DFT results

With DFT-PBEsol, we obtain for ordered Sn0.5Si0.125Ge0.375 [Cm, no. 8] (uniaxial strain ε = +1% along [001]) a lowest optical phonon at the zone centre (negative if imaginary) of 35.99 cm⁻¹.
Calculations on AlRu2Si [Fm-3m, no. 225] (uniaxial strain ε = -0.5% along [110]) with PET-OMat-S (machine-learned potential) yield a lowest optical phonon at the zone centre (negative if imaginary) of 186.1 cm⁻¹.
Calculations on SO3 [P21/c, no. 14] (biaxial ε∥ = +2.25%, (001) plane) with rVV10 yield a lowest optical phonon at the zone centre (negative if imaginary) of 43.98 cm⁻¹.
With PET-MAD-S 1.6 (machine-learned potential), we obtain for Ga2Pt2ScLa [P-3m1, no. 164] a lowest optical phonon at the zone centre (negative if imaginary) of 56.71 cm⁻¹.